HSE06 + SOC predicts that mobile electrons in tetragonal AgCuHgSiSe4 in I-4 has a Seebeck coefficient S at T = 900 K and doping concentration 1e+18 cm⁻³ of -362 μV K⁻¹, a Seebeck coefficient S at T = 900 K and doping concentration 1e+19 cm⁻³ of -196 μV K⁻¹ and a Seebeck coefficient S at T = 900 K and doping concentration 1e+20 cm⁻³ of -106 μV K⁻¹.